When monoclinic NaYVO4F (C2/m) is calculated with HSE06, the calculated E_g is 5.17 eV.
When monoclinic Ca2RuNbO6 (P21/m) is calculated with r2SCAN, the volume is 11.8 Å³/atom.
We ran r2SCAN on CaNiCu (Cm) and found that its bandwidth of hyperbolic dispersion is 0.00 eV and its avg. Im ε_inter for λ from 800 to 2500 nm is 26.
When KPu3Br8 (Pm-3m) is calculated with r2SCAN+rVV10, the magnitude of the Pu spin magnetic moment with spin-orbit coupling is 5.26 μ_B and the total spin moment (SOC included) is 16.61 μB per formula unit.